Calculated properties

crystal  symmetry  case  functional  remark  result  observed
O5 P1 V1  -  2D sheet  HSE12s  -  computed largest spacing between adjacent energy levels near the Fermi level 3.660 eV; computed highest occupied to lowest unoccupied eigenvalue gap 3.660 eV  -
Ba2 Ge4 Sn1 Zn3  P4̄m2, tetragonal  -  r2SCAN  -  Ba 5p orbital occupancy per atom 6.0; occupied Ba 5p band centre relative to EF -13.95 eV; Zn 3d orbital occupancy per atom 10; occupied Zn 3d band centre relative to EF -7.62 eV; Sn 5s orbital occupancy per atom 1.5; occupied Sn 5s band centre relative to EF -7.74 eV  -
CsLaP4O12  P21  -  r2SCAN  -  elastic constant C44 30.5 GPa; elastic constant C55 21.4 GPa; elastic constant C66 24.3 GPa; elastic constant C15 2.6 GPa; elastic constant C25 7.5 GPa; elastic constant C35 -0.7 GPa  -
Ba1 Mg1 Si1  P4/nmm, tetragonal  mobile holes (h⁺)  r2SCAN with spin–orbit coupling  The undoped crystal's own electrons and holes change the coefficient by 10 μV/K or more up to 10²⁰ per cm³ at 300 K, up to 10²⁰ at 600 K and up to 10²¹ at 900 K, and the second set's often at heavier doping and lower temperature too. Those values hang on the overlap, and on giving electrons and holes the same relaxation time. r2SCAN can close a real gap. HSE06 gives these bands no gap  Seebeck coefficient at 600 K and a carrier concentration of 1e+18 cm⁻³ 19 uV/K; Seebeck coefficient at 600 K and a carrier concentration of 1e+19 cm⁻³ 19 uV/K; Seebeck coefficient at 600 K and a carrier concentration of 1e+20 cm⁻³ 23 uV/K; Seebeck coefficient at 600 K and a carrier concentration of 1e+21 cm⁻³ 34 uV/K  -
brizziite (NaSbO₃)  -  -  HSE06  -  computed Eg 4.7 eV  band gap 3.6 eV (ilmenite)
O7 Pb1 Ti3  P2₁/m, monoclinic  under uniaxial strain of -3% in the [010] direction  r2SCAN  -  d_max from Ti to its first coordination shell 2.307 angstrom; average lateral strain 1.224 %  -
half-Heusler VRuSb  F4̄3m, cubic  mobile electrons  r2SCAN with spin–orbit coupling  The undoped crystal's own electrons and holes change the coefficient by 10 μV/K or more up to 10¹⁹ per cm³ at 600 K and up to 10²⁰ at 900 K, and the second set's often at heavier doping and lower temperature too. Those values hang on the gap, and on giving electrons and holes the same relaxation time. HSE06 gives these bands a gap of 1.05 eV  largest ratio of power factor to scattering time at 300 K with a thermopower of at least 100 μV/K in magnitude 9.1 ×10¹⁰ W/(m K² s)  -
Bi2 O2 Se1  C2/c, monoclinic  -  r2SCAN with spin–orbit coupling  The undoped crystal's own electrons and holes change the coefficient by 10 μV/K or more up to 10¹⁸ per cm³ at 900 K, and the second set's often at heavier doping and lower temperature too. Those values hang on the gap, and on giving electrons and holes the same relaxation time. r2SCAN usually makes a gap too narrow. HSE06 gives these bands a gap of 1.41 eV  intrinsic Seebeck coefficient along the direction of highest electrical conductivity at 600 K -541 uV/K; intrinsic Seebeck coefficient along the direction of highest electrical conductivity at 900 K -376 uV/K; Seebeck coefficient α without doping (second most conductive axis, T = 600 K) -653 uV/K; Seebeck coefficient α without doping (second most conductive axis, T = 900 K) -436 uV/K; thermoelectric power of the undoped crystal along its least conducting principal axis at 600 K -510 uV/K; thermoelectric power of the undoped crystal along its least conducting principal axis at 900 K -403 uV/K  -
Co2 In1 Ti2  Cmmm, orthorhombic  -  r2SCAN  -  Fermi-level density of states 0.57 per eV per atom  -
KYSSe  R3m  -  PET-OMat-S (machine-learned potential)  -  lowest zone-centre optic mode frequency (negative when imaginary) 95.73 1/cm; average lattice thermal conductivity at 300 K 3.453 W/mK; in-plane (⊥ c) lattice thermal conductivity at 300 K 4.329 W/mK; c-axis component of the lattice thermal conductivity tensor at 300 K 1.701 W/mK; average lattice thermal conductivity of the isotopically pure crystal at 300 K 3.498 W/mK  -
As1 P3 Sb4 Sc8  I4/mmm, tetragonal  -  PBEsol+SOC  -  computed Eg 0.0 eV  -
P6/mmm LaCu2(10-10) on I4/mmm Bi2O2Te(101)  -  -  r2SCAN+rVV10  this method failed a lab check: work of separation  work per unit area to separate the interface into two free surfaces 2.35 J/m^2  -
Bi3ScS6  R-3  -  r2SCAN+rVV10  -  mean Bader basin volume V_Bader of Bi 23.2 Å3; mean Bader basin volume V_Bader of Sc 10.1 Å3; mean Bader basin volume V_Bader of S 30.1 Å3  -
Hf8 Ru1 Te6  Pmmn, orthorhombic  -  r2SCAN  -  rigidity modulus 38.8 GPa; Young's modulus (Y) 97.1 GPa; Poisson's ratio 0.25; density 10 g cm⁻³; bulk modulus −V(∂P/∂V) 64.3 GPa; A^U 0.28  -
Sr4Ca3Pt2  C2/m  -  r2SCAN  -  elastic constant C44 6.8 GPa; elastic constant C55 6.2 GPa; elastic constant C66 16.9 GPa; elastic constant C15 -1.4 GPa; elastic constant C25 0.6 GPa; elastic constant C35 2.3 GPa  -
B2 Ca1 O6 Si1  R3̄, rhombohedral  Li_Ca center  r2SCAN with HSE06 band edges  further charges may be stable  ε(0/−) − Ev 1.81 eV; Ec − ε(0/−) 6.04 eV  -